trigonal Cd1 Te6 Zn5 [P3m1, #156], with the lattice vectors of MgZn5Te6 / HSE06 / calculated band gap: 1.91 eV
Pt2S2SeTe [P21/m], at 2 GPa / rev-vdW-DF2 / calculated band gap: 0.00 eV
BeCd6S7 [R3m] / PBEsol / calculated band gap: 1.17 eV
Pd2Si3 [P63/mmc], +1.2% uniaxial strain along [0001] / HSE06 / calculated band gap: 0.00 eV